RhS4Y5 in I4/mmm was studied in r2SCAN, where its volume equals 21.6 Å³/atom.